First-principles data

Mo3CuAl2 (Pm, no. 6), same cell size and shape as Ti3CuAl2 / mBEEF / average DOS within approximately ±0.2 eV of the Fermi level: 0.696 states/eV per atom
Hf4RuAlC2 (P-6m2, no. 187) / vdW-DF3-opt2 / average DOS within approximately ±0.2 eV of the Fermi level: 0.539 states/eV per atom